TASK gives BiRuV [F-43m, cubic] a calculated band gap of 0.59 eV. HSE12s predicts that ordered Mo0.25W0.75Te2 [Cc, monoclinic] has a calculated band gap of 0.00 eV. r2SCAN+rVV10 predicts that Mo3TiS5Se3 [P3m1, trigonal] has a calculated band gap of 0.00 eV. Experimentally, ZnTe0.5Se0.5 (alloy, F-43m) has a band gap of 2.12 eV. hybrid DFT (HSE06) gives ordered ZnTe0.5Se0.5 [P3m1, trigonal] a calculated band gap of 1.50 eV. GW (G₀W₀@r2SCAN) gives SmBO3 [P-1] (remark: 4f levels left out) a calculated band gap of 8.03 eV. DFT (r2SCAN) predicts that Ru2YSiC [Cmcm, orthorhombic] has a calculated band gap of 0.00 eV. Measurements on unstrained WRu (phase not stated) find a band gap of 0 eV (a metal, no gap). hybrid DFT (HSE06) gives WRu [Cmmm] (on the lattice of TaRu) a calculated band gap of 0.00 eV. DD-r2SCANH with spin-orbit coupling predicts that W2NaK3O8 [C2/c, monoclinic] has a calculated band gap of 8.77 eV. hybrid DFT (HSE06) predicts that YbS2 [P-1] has a calculated band gap of 0.00 eV. hybrid DFT (HSE06) gives IrZnCuO4 [Imma, orthorhombic] a calculated band gap of 1.33 eV. PBEsol+DMFT gives NbTa2CN2 [Ama2, orthorhombic] (using the Ta2VCN2 cell parameters) a calculated band gap of 0.00 eV. LAK gives PbS2 [Fd-3m, cubic] (using the SnS2 cell parameters) a calculated band gap of 0.31 eV. r2SCAN+rVV10 predicts that ZrBa4As4 [P42/nmc, tetragonal] has a calculated band gap of 1.12 eV. hybrid DFT (HSE06) predicts that Pb3Zn2S5 [R3m] has a calculated band gap of 1.52 eV. DFT (r2SCAN) gives Ni4SiB [Pnma, orthorhombic] a calculated band gap of 0.00 eV. hybrid DFT (HSE06) predicts that MgNiPdO4 [Imma] has a calculated band gap of 1.43 eV. hybrid DFT (HSE06) predicts that CrIn2ZnF6 [I4/mmm, tetragonal] has a calculated band gap of 2.60 eV. hybrid DFT (HSE06) gives Y3ONS2 [C2/m, monoclinic] a calculated band gap of 3.26 eV. hybrid DFT (HSE06) predicts that NpHf2Se6 [C2/m] has a calculated band gap of 1.68 eV. hybrid DFT (HSE06) predicts that Sc6Te2S [C2/m, monoclinic] has a calculated band gap of 0.00 eV. hybrid DFT (HSE06) gives GaCu3 [Pm-3m, cubic] a calculated band gap of 0.00 eV. hybrid DFT (HSE06) gives In2Rh4HfSi [P4/mmm, tetragonal] ((001) biaxial strain, ε = +1%) a calculated band gap of 0.00 eV. hybrid DFT (HSE06) gives a random solid solution of (Cu0.9375Au0.0625)2O [Pn-3m, cubic] a calculated band gap of 1.93 eV. MS-B86bl gives NaInSe2 [I-42d] a calculated band gap of 1.95 eV. hybrid DFT (HSE06) gives CsK3O2 [Pn-3m] a calculated band gap of 2.73 eV. hybrid DFT (HSE06) predicts that VCr3Na3O8 [C2, monoclinic] has a calculated band gap of 2.85 eV. M06-SX gives Si7C [P-4m2, tetragonal] ((001)-plane biaxial strain: +1%, cell clamped out of plane) (remark: doubtful) a calculated band gap of 0.28 eV. hybrid DFT (HSE06) gives IrSrRa2O6 [Fm-3m, cubic] a calculated band gap of 1.84 eV. In experiments on MoCdTeO6 (P-421m), the band gap is 3.59 eV (tetragonal). hybrid DFT (HSE06) gives MoCdTeO6 [P-421m, tetragonal] a calculated band gap of 4.53 eV. hybrid DFT (HSE06) predicts that Rb2SnH4 [P21/m] has a calculated band gap of 2.79 eV. PBEsol+SOC predicts that AlAuS2 [I-42d, tetragonal] has a calculated band gap of 0.62 eV. hybrid DFT (HSE06) gives RuNaO3 [Pnma, orthorhombic] a calculated band gap of 1.37 eV.